{"compound": "RbCuMoCl6", "space_group": "C2", "method": "r2SCAN+U+rVV10", "mean atomic volume [A^3/atom]": 28.0}
{"compound": "ZrTi2Nb", "space_group": "Pmma", "method": "r2SCAN", "absolute value of the nuclear quadrupole coupling constant of titanium [MHz]": 6.32, "frequency of the uppermost Ti NQR line [MHz]": 1.31, "niobium electric field gradient (Vzz) [×10²¹ V/m²]": 9.56, "quadrupole asymmetry parameter for niobium": 0.11, "absolute value of the nuclear quadrupole coupling constant of niobium [MHz]": 74.0, "frequency of the uppermost Nb NQR line [MHz]": 12.3}
{"compound": "RuAl5", "space_group": "I4/mcm", "method": "r2SCAN", "room-temperature resistivity [μΩ cm]": 51.8}
{"compound": "Ca5NbN5", "space_group": "Pbcm", "method": "AMSET (on r2SCAN's bands)", "electron mobility (μe) in the PD [cm²/Vs]": 80.4, "mobility μp of holes in the photodiode material [cm²/Vs]": 2.4}
{"compound": "BaCuTiSe3", "space_group": "Cmcm", "method": "r2SCAN", "shortest Cu–Se distance [Å]": 2.40, "shortest Ti–Se distance [Å]": 2.66, "shortest Ba–Se distance [Å]": 3.28}
{"compound": "SrMn2Cl6", "space_group": "P-31m", "method": "r2SCAN+U+rVV10", "electron eff. mass (ab plane) [m₀]": 3.1}
{"compound": "CrPaF6", "space_group": "I4/mmm", "method": "r2SCAN+U", "Cr-site μ_spin magnitude (incl. SOC) [μ_B]": 3.13, "Pa-site μ_spin magnitude (incl. SOC) [μ_B]": 0.78, "total spin magnetization with SOC [μB per formula unit]": 4.94}
{"compound": "tetragonal CdP2", "system": "(101) slab, terminated by Cd (out of CdP) over P (out of CdP) and P", "method": "r2SCAN", "change in distance of the outermost Cd atoms from the slab midplane on relaxation [Å]": -1.24}
{"compound": "Hf6ZrTi2", "space_group": "P6/mmm", "method": "r2SCAN", "average Bader charge of Hf [e]": -0.27, "average Bader charge of Zr [e]": 0.99, "average Bader charge of Ti [e]": 0.30}
{"compound": "Sr5Ag2O8", "space_group": "I4/mmm", "system": "at 600 K", "method": "r2SCAN", "phonon frequency at which cumulative κ_lat reaches 50% of the total [cm⁻¹]": 56, "phonon frequency at which cumulative κ_lat reaches 90% of the total [cm⁻¹]": 386}
{"compound": "CrB-type YGe", "space_group": "Cmcm", "system": "+1.6% isotropic strain within the (001) plane", "method": "LDA", "mean atomic volume [A^3/atom]": 21.9}
{"compound": "MgSn5Te6", "space_group": "C2/m", "system": "tin vacancy (VSn), 4h site at (0, 0.17, 0.5), under the most favorable growth conditions for the defect", "method": "r2SCAN+rVV10 with HSE06 band edges", "remark": "Its formation energy is below zero at every Fermi level, so either the crystal takes up this defect in bulk, or a competing phase that would limit it isn't listed", "formation energy (EF = Eg/2) [eV]": -1.01}
{"compound": "Ca2YBiO6", "space_group": "R3", "system": "absolute temperature 300 K", "method": "r2SCAN", "phonon frequency at which cumulative κ_lat reaches 50% of the total [cm⁻¹]": 57, "phonon frequency at which cumulative κ_lat reaches 90% of the total [cm⁻¹]": 146}
{"compound": "ScYInGa", "space_group": "P4mm", "system": "on the lattice of LaYInGa", "method": "PBEsol", "ρλ perpendicular to the c-axis [10⁻¹⁶ Ω m²]": 15.23, "ρ0 × λ (∥ c) [10⁻¹⁶ Ω m²]": 17.40}
{"compound": "Na2NpI6", "space_group": "R-3", "method": "HSE06", "calculated Eg (direct) [eV]": 2.37}
{"compound": "Ni3Ga", "space_group": "I4/mmm", "method": "r2SCAN", "reflectance (λ = 450 nm) [%]": 57, "reflectance (λ = 550 nm) [%]": 65, "reflectance (λ = 633 nm) [%]": 68, "reflectance (λ = 650 nm) [%]": 68}